DFT results

Within r2SCAN+rVV10, TiMn$_4$In [F-43m] (remark: doubtful; another spin order may be lower) is found to have a net moment of 12.85 μB per formula unit.
Within r2SCAN+rVV10, (ClOF$_3$)(ClF$_3$) [P2$_1$2$_1$2$_1$] is found to have a magnetic moment of 0.00 μB per formula unit.